According to r²SCAN+rVV10, orthorhombic NbS3 (Cmcm) has a cell volume per atom of 18 Å³/atom.